## β-anhydrous magnesium sulfate, vacant Mg site
r2SCAN with HSE06 band edges results
PL FWHM (300 K, electron capture, initial charge -1): 1.00 eV

## TlGdP2S6 (P21), 155Gd Mössbauer spectrum
r2SCAN+rVV10 results
Gd IS (vs. SmPd3 source): 0.61 mm/s
Gd quadrupole interaction eQV_zz: -3.17 mm/s
V_zz at the Gd nucleus: -7.20 ×10²¹ V/m²
η of the EFG at Gd: 0.91

## CsKNa2Li12Si4O16 (I4/m)
r2SCAN results
in-plane (ab) hole effective mass: 5.7 m0
c-axis hole effective mass: 5.1 m0

## CuAu(101)/scheelite-type HfGeO4(001) interface
r2SCAN+rVV10 results
remark: this method failed a lab check: a work of adhesion's change between two substrates
W_sep: 0.73 J m⁻²
work of adhesion (limited to the metal's work of cohesion): 0.73 J m⁻²
wetting angle θ: 119 deg